{"compound": "LaSc4Al5", "space_group": "P4/mmm, #123", "method": "r²SCAN", "formation energy [eV/atom]": -0.44}
{"compound": "Mg4RhPdSi2", "space_group": "P-6m2", "method": "r²SCAN", "permittivity at 633 nm (ε1)": 2.4, "permittivity at 633 nm (ε2)": 19}
{"compound": "LaZrNi2P2", "space_group": "P-3m1, #164", "method": "r²SCAN", "elastic constant (C11) [GPa]": 269, "elastic constant (C12) [GPa]": 115, "elastic constant (C13) [GPa]": 86.6, "elastic constant (C33) [GPa]": 204, "elastic constant (C44) [GPa]": 71.8, "elastic constant (C14) [GPa]": 5.7}
{"compound": "Ge18Sb29Te22S31 glass", "method": "r²SCAN", "remark": "a learned potential made the glass", "static dielectric constant": 26.304}
{"compound": "C28H26N2Te2", "space_group": "P-1, #2", "method": "r²SCAN + SOC", "valence spin splitting [meV]": 0.00, "valence spin splitting coefficient α [eV Å]": 0.00, "conduction spin splitting [meV]": 0.00, "conduction spin splitting coefficient α [eV Å]": 0.00}
{"compound": "TbPt4In", "space_group": "F-43m, #216", "system": "(100) face, half a plane of Tb termination above 2 Pt", "method": "r²SCAN", "outer atoms move out from slab middle (Tb) [Å]": -0.45}
{"compound": "HgCdSeS", "space_group": "R3m, #160", "method": "r²SCAN+rVV10", "density [g/cm³]": 6.53, "energy above competing phases [meV/atom]": 37, "cohesive energy [eV/atom]": 2.43}
{"compound": "CrHfAs2", "space_group": "P-3m1", "system": "-2% biaxial strain in the (0001) plane", "method": "r²SCAN+SOC", "density of states within about 0.4 eV of the Fermi level [states/eV per atom]": 0.388, "largest spin moment on one atom [μB]": 3.224, "largest orbital moment on one atom, in size [μB]": 0.020}
{"compound": "KNb3O8", "space_group": "Cmcm, #63", "system": "structure from r2SCAN relaxation", "method": "G₀W₀@r²SCAN, plus r²SCAN's shift by spin-orbit coupling", "calculated least direct gap [eV]": 4.80}
{"compound": "RbCuAg2TeSe", "space_group": "Cm, #8", "method": "MACE-MPA-0 (machine-learned potential)", "shear modulus (Hill average) [GPa]": 6.26, "Young's modulus (Hill average) [GPa]": 15.95, "highest zone-centre vibration of the computed cell [cm⁻¹]": 286.1, "energy of mixing from RbCu3TeSe and RbAg3TeSe in the P3m1 structure [meV/atom]": -0.397, "Poisson's ratio (Hill average)": 0.275, "longitudinal speed of sound in a polycrystal [km/s]": 2.069}
{"compound": "Sc3Co2Ge3", "space_group": "Cmcm, #63", "system": "neutral point defect V_Co, cobalt chemical potential at its upper limit", "method": "r²SCAN", "unrelaxed formation energy [eV]": 1.17, "change of net moment [μB]": 1.3}
{"compound": "MgTiIrAl", "space_group": "F-43m", "system": "(110) surface, ending in MgTiIrAl over MgTiIrAl", "method": "r²SCAN", "work function [eV]": 4.13}
{"compound": "CaNi3O4", "space_group": "Pm-3n", "method": "rigid-ion Morse (force field)", "volume [Å³/atom]": 11.6}
{"compound": "Cu2ZnZrSe4", "space_group": "I-42m", "method": "MACE-MPA-0 (machine-learned potential)", "volume [Å³/atom]": 23.9}
{"compound": "Ta2NiPd6", "space_group": "P42/mnm, #136", "method": "r²SCAN", "formation energy [eV/atom]": -0.40}
{"compound": "Y2CoPt3Ge4", "space_group": "P-4m2", "method": "r²SCAN", "remark": "metallic, and in good metals electrons carry most of the heat", "bulk over shear modulus": 3.62, "longitudinal sound speed [km/s]": 4.29, "transverse sound speed [km/s]": 1.93, "mean sound speed [km/s]": 2.17, "Debye temperature [K]": 247, "minimum lattice thermal conductivity [W/(m K)]": 0.66}
{"compound": "K3HoSi2O7", "space_group": "P63/mcm", "method": "r²SCAN", "formation energy [eV/atom]": -2.96}
{"compound": "RbK2BiSe3", "space_group": "P213, #198", "method": "r²SCAN+rVV10", "calculated least direct gap [eV]": 2.50, "calculated band gap with spin-orbit coupling [eV]": 2.13}
{"compound": "ScInN2", "space_group": "P-4m2, #115", "method": "r²SCAN", "shear modulus [GPa]": 48, "Young's modulus [GPa]": 129}
{"compound": "o-HfO2", "space_group": "Pca21, #29", "system": "(H_i + Al_Hf) complex", "method": "HSE06", "binding energy (positive if they attract) (Al_Hf(0) + H_i(+1) → Al_Hf–H_i(+1)) [eV]": 0.30, "binding energy (positive if they attract) (Al_Hf(-1) + H_i(+1) → Al_Hf–H_i(0)) [eV]": 0.83, "binding energy (positive if they attract) (Al_Hf(-1) + H_i(-1) → Al_Hf–H_i(-2)) [eV]": -0.02}
{"compound": "LaC2", "space_group": "C2/c, #15", "method": "HSE12s", "density of states within about 0.2 eV of the Fermi level [states/eV per atom]": 0.254}
{"compound": "Ga2Se2S", "space_group": "Cc", "system": "holes", "method": "HSE06 + SOC", "Seebeck coefficient at 900 K (doping 1e+18 per cm³) [μV/K]": 722, "Seebeck coefficient at 900 K (doping 1e+19 per cm³) [μV/K]": 524, "Seebeck coefficient at 900 K (doping 1e+20 per cm³) [μV/K]": 327, "Seebeck coefficient at 900 K (doping 1e+21 per cm³) [μV/K]": 143}
{"compound": "ScPd2Zn9", "space_group": "R-3m", "method": "r²SCAN", "states at the Fermi level [per eV per atom]": 0.27}
{"compound": "GeS2", "space_group": "I-42d, #122", "system": "(100) in-plane biaxial strain of +1%", "method": "MS0", "electron effective mass [m_e]": 0.99}